Computed values

formula, functional, energy above the convex hull [meV per atom], atomization energy per atom [eV atom⁻¹], volumetric mass density [g/cm3], formation energy per atom including spin-orbit coupling [eV atom⁻¹]
wadeite-type Rb2HfSi3O9, r²SCAN, 0.0, 6.25, 4.36, -3.088